CuInGeSe₄ in I4̄, tetragonal by r²SCAN => unit-cell volume 360.4 Å³, number of formula units Z 2
Ba₂MnNbO₆ in I4/mmm, tetragonal by r2SCAN+rVV10 => unit-cell volume (Z = 2) 265.6 Å³, volume per atom 13.28 Å³
zinc blende magnesium sulfide by r2SCAN+rVV10 => cell volume (8 atoms) 180.1 Å³
TlAgTe₂ in I4̄m2, tetragonal by r2SCANh => unit cell volume 237.6 Å³, number of atoms in the cell 8, volume per atom 29.70 Å³
Si₅C in I4̄m2, tetragonal by r²SCAN => unit cell volume (12 atoms) 197.5 Å³
zircon lutetium orthovanadate by revPBE+D3 => unit-cell volume (Z = 4) 310.1 Å³
LiCoZr₂F₁₁ in C2/m, monoclinic by PBE+U => cell volume V (30 atoms) 419.1 Å³, volume per atom 13.97 Å³
Y₂Po₃ in Fddd, orthorhombic by r²SCAN => volume of the conventional unit cell (80 atoms) 3007 Å³
sodium hexafluoroscandate in Fm3̄m, cubic by GGA-PBEsol => cell volume V (Z = 4) 578.8 Å³, volume per atom 14.47 Å³
Nb₃VSe₈ in P6̄m2, hexagonal by DFT-LDA (remark: doubtful) => unit-cell volume (Z = 1) 238.2 Å³
LiLa₂AgO₂Se₂ in P4̄m2, tetragonal by r²SCAN => cell volume 156.2 Å³, number of atoms in the cell 8
MgAlScCd in I4/mmm, tetragonal by GGA-PBEsol => cell volume 316.0 Å³, number of formula units Z 4
K24Mo11O45 in P1 by r²SCAN => conventional cell volume (80 atoms) 1518 Å³
Ni2VGa in Fm-3m by MS2 => cell volume V 188.3 Å³, number of formula units Z 4
TiVCr in Imma, orthorhombic by HSEsol => unit cell volume (12 atoms) 161.5 Å³
SnHgS₂ in P4̄m2, tetragonal by PET-OMat-S (machine-learned potential) => cell volume V (Z = 1) 122.9 Å³
TiV₄W in F4̄3m, cubic by r²SCAN => unit cell volume 342.7 Å³, number of atoms in the cell 24
TiV4C in I4/mmm by r²SCAN => volume of the conventional unit cell (12 atoms) 154.2 Å³
Rb₂TiMoN₄ in I4̄, tetragonal by GGA-PBE => cell volume (16 atoms) 303.7 Å³
Cu2SiS2Se in Imm2 by PBEsol+D3 => unit cell volume (Z = 2) 215.4 Å³
TaRuIrCo in Pmmm, orthorhombic by DFT-LDA => cell volume 53.53 Å³, number of formula units Z 1
La2GeI2 in P-3m1 by r2SCAN+rVV10 => unit cell volume 188.4 Å³, number of atoms in the cell 5
AgHgSc₂Au₄Si₄ in Imm2, orthorhombic by GGA-PBEsol => unit cell volume 418.3 Å³, number of formula units Z 2, volume per atom 17.43 Å³
ordered In₀.₅Ga₀.₅Se in P6̄m2, hexagonal by PBEsol+D3(BJ)-ATM => unit-cell volume (8 atoms) 203.0 Å³, volume per atom 25.37 Å³
NiLi3 in P4/mmm by GGA-PBEsol => unit-cell volume (Z = 1) 56.89 Å³
Tl₆MoO₁₂ in R3̄, rhombohedral by r²SCAN => cell volume V (hexagonal axes) 775.4 Å³, number of atoms in the cell 57
MgAl₂Si₂ in P3̄m1, trigonal by AM05 => volume of the conventional unit cell 94.14 Å³, number of atoms in the cell 5
WNbGe₂ in P6̄m2, hexagonal by optB88-vdW => conventional cell volume (4 atoms) 67.84 Å³
MnCrWO₆ in P4₂nm, tetragonal by r2SCAN+U => volume of the unit cell 190.3 Å³, number of formula units Z 2
rock-salt HgS in Fm-3m by GGA-PBE => cell volume (Z = 4) 173.4 Å³
rock salt lithium bromide in Fm3̄m, cubic by r²SCAN => unit cell volume 164.6 Å³, number of atoms in the cell 8
GeS₃ in Pnma, orthorhombic by r2SCAN+rVV10 => unit cell volume 867.8 Å³, number of formula units Z 8